hybrid DFT (HSE06) run on ordered CuGa0.5Al0.5Se2 [I-4, #82], (110) surface plane, CuAlSe2 termination above CuGaSe2, from the bulk band edges finished: surface ionization potential (IP) = 5.9 eV
hybrid DFT (HSE06) run on ordered K0.5Na0.5GeAs, film, in (11-20) orientation,, thickness ≈ 8 Å, Ag substituted for the outermost Na (remark: doubtful: the cells may differ in a second way, such as a distortion that only some of them made, so their differences needn't come from the stated change) finished: ionization potential (IP) = 3.6 eV
r2SCAN+rVV10 run on Ge3F8 [P21/c], (10-2) surface, ending in GeF over F, from the bulk band edges finished: surface ionization potential (IP) = 7.7 eV
hybrid DFT (HSE06) run on CdSn4Se5 [I4/m, #87], (100) surface plane, 9.3 Å thick finished: surface ionization potential (IP) = 4.6 eV
r2SCAN+rVV10 run on MgS [F-43m], (110) surface finished: surface ionization potential (IP) = 6.6 eV
hybrid DFT (HSE06) run on Ba2LaAg5S6 [C2/m, #12], (31-1) surface plane, S termination above Ag, from the bulk band edges finished: surface ionization potential (IP) = 5.2 eV
hybrid DFT (HSE06) run on double perovskite Sr2YTaO6, (001) surface plane, 2 O termination above YTa, from the bulk band edges finished: surface ionization potential (IP) = 6.6 eV
DFT (r2SCAN) run on CsAu2P [Cmcm, #63], (010) surface plane, 14.4 Å thick finished: surface ionization potential (IP) = 3.2 eV
hybrid DFT (HSE06) run on ordered Mg0.5Zn0.5SiP2 [I-4, #82], (001) surface plane, a half layer of P termination above MgSi, from the bulk band edges finished: surface ionization potential (IP) = 6.2 eV
r2SCAN+rVV10 run on Ba3Sb4 [Fdd2, #43], (130) surface plane, 0.5 Ba (out of 3 Ba) termination above a half layer of Sb, a half layer of Sb and Sb, from the bulk band edges finished: surface ionization potential (IP) = 3.8 eV
DFT (r2SCAN) run on Ba3FeN3 [P6_3/m, #176], (0001) surface plane, Ba3FeN3 termination above Ba3FeN3, from the bulk band edges finished: surface ionization potential (IP) = 2.1 eV
DFT (r2SCAN) run on La3NiAlS7 [P63], (10-10) surface, ending in S over 2 Ni, from the bulk band edges finished: surface ionization potential (IP) = 6.3 eV
DFT (r2SCAN) run on Cu2CdSiS4 [Pmn2_1, #31], (120) surface plane, CuS termination above CdS and S, from the bulk band edges finished: surface ionization potential (IP) = 5.0 eV
DFT (r2SCAN) run on Be2PN3 [Cmc2_1, #36], (110) surface plane, BePN2 termination above BeN, from the bulk band edges finished: surface ionization potential (IP) = 7.0 eV
hybrid DFT (HSE06) run on CaLa2MoO6 [P2_1/c, #14], (001) surface plane, O termination above 2 La, from the bulk band edges finished: surface ionization potential (IP) = 2.6 eV
HISS run on Cs2TeI4 [I4/mmm], (101) surface, 12.9 Å film finished: surface ionization potential (IP) = 5.9 eV
DFT (r2SCAN) run on La2Al4O9 [Pbam], (010) surface, ending in La over 2 O and Al, from the bulk band edges finished: surface ionization potential (IP) = 4.1 eV
hybrid DFT (HSE06) run on Ge(SeO3)2 [P2_1/c, #14], (001) surface plane, O termination above Se, from the bulk band edges finished: surface ionization potential (IP) = 8.1 eV
DFT (r2SCAN) run on Ga2SiS [I-42d, #122], (110) surface plane, 11.7 Å thick finished: surface ionization potential (IP) = 5.3 eV
hybrid DFT (HSE06) run on ordered AlSb0.5As0.5 [I-42d, #122], (101) surface plane, a half layer of Al termination above As, from the bulk band edges finished: surface ionization potential (IP) = 5.2 eV
hybrid DFT (HSE06) run on antiperovskite K3AuO, (210) surface plane, K2O termination above KAu, from the bulk band edges finished: surface ionization potential (IP) = 3.2 eV
hybrid DFT (HSE06) run on SrCaSeS [R3m], (21-34) surface, ending in SrCaSeS over SrCaSeS, from the bulk band edges finished: surface ionization potential (IP) = 5.1 eV
DFT (LDA) run on ZnInAsSe [R3m], (11-20) surface, 4.2 Å film finished: surface ionization potential (IP) = 5.6 eV
DFT (r2SCAN) run on Li2AlF5 [Cmcm, #63], (001) surface plane finished: surface ionization potential (IP) = 9.0 eV